Simulation summary

## Mg2Au4ZnIn in R-3m
r²SCAN results
remark: metallic, and in good metals electrons carry most of the heat
B/G: 5.28
v_l: 3.27 km s⁻¹
sound velocity v_T (shear mode): 1.27 km s⁻¹
mean sound speed: 1.44 km s⁻¹
Debye temperature (Θ_D): 165 K
minimum lattice thermal conductivity: 0.48 W/m-K

## cesium chromium trichloride (CsCrCl3) in C2/c
r²SCAN+U+rVV10 results
effective hole mass parallel to b: 9.0 mₑ
m_h* (4° from a): 9.9 mₑ

## AgMg(110)/baddeleyite-type HfO2(001) interface
r²SCAN+rVV10 results
remark: this method failed a lab check: a work of adhesion's change between two substrates
work of separation (WoS): 1.37 J/m2
metal–substrate work of adhesion W_a (not exceeding 2σ_metal): 1.37 J/m2
Young contact angle θ_Y: 75 degrees

## RbTl2VCl5 in Immm
r²SCAN+U+rVV10 results
largest local spin moment inside an integration sphere: 2.44 μ_B

## Ag2UO2(SeO3)2 in P21/c
r²SCAN results
avg. Bader vol. (Ag): 21.0 Å3
avg. Bader vol. (U): 14.6 Å3
avg. Bader vol. (Se): 15.4 Å3
avg. Bader vol. (O): 14.4 Å3

## LaYMn2Os2P4 in C222
PBEsol results
atomic volume: 15.4 A^3/atom

## GdPd in Cmcm
r²SCAN results
density ρ: 9.58 g/cc

## TiSiC2 in P63mc
r²SCAN results
θ_D from the mean sound velocity: 721.5 K